{"formula": "orthorhombic SrMgSi", "sg": "Pnma", "xc": "r2SCAN meta-GGA", "net magnetic moment μ [μB per atom]": 0.00}
{"formula": "monoclinic Ca₂Al₄TeSe₇", "sg": "Pm", "xc": "r2SCAN meta-GGA", "net magnetic moment μ [μB per atom]": 0.00}